Within r2SCAN+rVV10, a film of Pnma SrNbO$_{3}$(100) on P$\bar{4}$m2 InGaSb$_{2}$(100) [zincblende (110)] is found to have a shortest distance across of 2.65 Å and an interface dipole of -0.66 eV. Within r2SCAN+rVV10, a film of Im$\bar{3}$m K(110) on Fm$\bar{3}$m Mg$_{2}$Si(111) is found to have a shortest distance across of 3.56 Å and an interface dipole of -0.361 eV. a film of P6$_{3}$/mmc Ti$_{2}$AlC(0001) on P4$_{2}$/nmc HfO$_{2}$(001) was studied in r2SCAN+rVV10, where its shortest distance across equals 2.04 Å and its interface dipole equals 0.781 eV. Within r2SCAN+rVV10, a film of R$\bar{3}$m Bi(0001) on Fd$\bar{3}$m Si(111) is found to have a shortest distance across of 2.80 Å.